DFT results

formula  space group  method  result
rhombohedral Al2B2GaP5  R3m, no. 160  DFT (PBEsol)  unit-cell volume (hexagonal axes, 30 atoms) 501.0 Å³
Pt2AgZn6  C2/m  DFT (r2SCAN)  unit-cell volume 258.7 Å³; number of formula units Z 2